Calculated properties

We ran r²SCAN on ordered AlP0.5As0.5 (P-4m2) (+2% biaxial strain in the (001) plane) and found that its calculated bandgap energy is 1.61 eV.

When Lu3MgPd4 (Im-3m) is calculated with r²SCAN, the calculated bandgap energy is 0.00 eV.